## TiNb₂Ga₄ (space group I4/mmm, no. 139)
r2SCAN results
PDOS(EF) of titanium 3d orbitals per eV per atom of Ti: 0.56
PDOS(EF) of niobium 4d orbitals per eV per atom of Nb: 0.34
PDOS(EF) of gallium 4s orbitals per eV per atom of Ga: 0.009
PDOS(EF) of gallium 4p orbitals per eV per atom of Ga: 0.045

## quartz-type gallium orthoarsenate, Cl_O, Wyckoff 6c, x = 0.1, y = 0.7, z = 0.79
r2SCAN with HSE06 band edges results
zero-phonon line for hole capture in charge state -1: 3.91 eV
Franck-Condon shift dFC for capture of a hole by a center of charge -1: 1.23 eV
mean energy of the phonons coupled to hole capture by a centre of charge -1: 53 meV
S (Huang–Rhys, lower bound) for h⁺ capture at q = -1: 23.1
classical hole capture barrier (q = -1): 1.47 eV
photoluminescence peak energy for radiative recombination of a valence-band hole with the defect in charge state -1: 2.68 eV

## CdInPS (space group R3m, no. 160), (112̄0)-oriented surface
r2SCAN results
valence band maximum below the vacuum level: 5.76 eV

## C₁₁H₇Cl₃N₂O (space group P1̄, no. 2)
r2SCAN+rVV10 results
number of 2p electrons per carbon atom in filled states: 2.6
occupied C 2p band center relative to the valence band maximum: -5.25 eV
number of 1s electrons per hydrogen atom in filled states: 0.7
occupied H 1s band center relative to the valence band maximum: -6.49 eV
number of 2p electrons per oxygen atom in filled states: 4.6
occupied O 2p band center relative to the valence band maximum: -3.39 eV

## Mg3Mn2N4 (space group P2/m)
r2SCAN results
total magnetic moment per atom: 0.00 μB per atom

## non-crystalline Si₁₃.₄Al₁₀.₁La₇.₅Y₆.₃O₆₂.₇
r2SCAN results
remark: a learned potential made the glass
formation energy: -3.303 eV/atom

## Au₂HfBr₆ (space group C2/c, no. 15)
r2SCAN+rVV10 results
distance to the convex hull: 44 meV per atom
cohesive energy Ec: 3.46 eV/atom
calculated density: 6.34 g/cm3
heat of formation with spin-orbit effects included: -0.861 eV/atom

## Ba2P2S6 (space group P21/c), P vacancy, in the growth that favours it most
r2SCAN+rVV10 with HSE06 band edges results
formation energy E_f of the defect with charge +3 for a Fermi level at the top of the valence band: -0.24 eV
formation energy E_f of the defect with charge +2 for a Fermi level at the top of the valence band: -0.19 eV
formation energy E_f of the defect with charge +1 for a Fermi level at the top of the valence band: -0.35 eV
formation energy E_f of the defect with charge 0 for a Fermi level at the top of the valence band: 2.17 eV
formation energy E_f of the defect with charge -1 for a Fermi level at the top of the valence band: 4.14 eV